DFT results

Compound	Space group	Theory	Field gradient Vzz (Ni) [×10²¹ V/m²]	Field gradient's asymmetry (Ni)	Quadrupole coupling size (Ni) [MHz]	Highest NQR line (Ni) [MHz]	Field gradient's asymmetry (Zn)
AlZnIr2Ni2Ti2	No. 115	DFT-r2SCAN	-2.82	0.34	11.0	5.62	0.00